Ga2SbTe3Se (Cm, no. 8) / r2SCAN / unit cell volume (Z = 2): 436.5 Å³ / volume per atom: 31.18 Å³
ordered Nb3Te0.5Se0.5 (Pm-3, no. 200) / LDA / unit-cell volume (8 atoms): 135.3 Å³
MnHAsO3 (P-31m) / r2SCAN+U+rVV10 / volume of the unit cell (Z = 12): 1043 Å³
Hg3Ni2Ge (Fd-3m, no. 227) / PBE / cell volume: 1629 Å³ / number of atoms in the cell: 96
ZnSn3O4 (C2/m, no. 12) / LDA / volume of the unit cell (Z = 4): 539.3 Å³ / volume per atom: 16.85 Å³
Al3TiDy2 (R-3m, no. 166) / r2SCAN / cell volume (hexagonal axes): 373.5 Å³ / number of atoms in the cell: 18
Ti2Al3LiO9 (C2/m, no. 12) / r2SCAN / unit-cell volume: 618.6 Å³ / number of formula units Z: 4
Sr2Ba2P2O (I4/mmm, no. 139) / PBEsol / unit cell volume (14 atoms): 385.3 Å³ / volume per atom: 27.52 Å³
AlSc2Y2N5 (R3m, no. 160) / PBEsol / volume of the conventional unit cell (hexagonal axes, Z = 3): 354.8 Å³ / volume per atom: 11.83 Å³
perchlorobenzene (P21/c, no. 14) / HSE06+D3(BJ) / unit cell volume: 446.9 Å³ / number of formula units Z: 2
rock-salt strontia (Fm-3m, no. 225) / rigid-ion Morse (force field) / conventional cell volume: 136.2 Å³ / number of atoms in the cell: 8
PbPtTi (F-43m, no. 216) / AM05 / unit cell volume: 247.4 Å³ / number of formula units Z: 4
MgPb4S3Se2 (I4mm, no. 107) / LDA / unit cell volume: 487.4 Å³ / number of atoms in the cell: 20
GeSi15 (Amm2, no. 38) / GFN1-xTB (tight binding) / unit cell volume: 707.9 Å³ / number of formula units Z: 2 / volume per atom: 22.12 Å³
AlTi6SiC4 (P-6m2, no. 187) / LDA / unit cell volume: 141.3 Å³ / number of formula units Z: 1
GaInW2O8 (Imm2, no. 44) / r2SCAN / conventional cell volume: 271.8 Å³ / number of formula units Z: 2
CsCl-type NiBe / SevenNet-0 (machine-learned potential) / unit cell volume (2 atoms): 17.67 Å³
Zn2AuHf (F-43m, no. 216) / HSE06 / cell volume (16 atoms): 271.0 Å³
lead zirconate titanate 50/50 (Pmm2, no. 25) / SevenNet-0 (machine-learned potential) / volume of the unit cell: 140.7 Å³ / number of atoms in the cell: 10
Pb3GeSe4 (P4/mmm, no. 123) / SevenNet-0 (machine-learned potential) / cell volume V: 228.4 Å³ / number of atoms in the cell: 8 / volume per atom: 28.55 Å³
ZnBeTeSe (Cc, no. 9) / PBEsol / unit cell volume (Z = 4): 351.4 Å³
CuNiLi5Si2 (P3m1, no. 156) / PBEsol / unit-cell volume (Z = 1): 114.3 Å³
sodium tetrahydrogallate (Cmcm, no. 63) / r2SCAN / unit-cell volume: 312.2 Å³ / number of formula units Z: 4 / volume per atom: 13.01 Å³
CoNi2Fe3 (C2/m) / SevenNet-0 (machine-learned potential) / cell volume (Z = 2): 135.8 Å³ / volume per atom: 11.32 Å³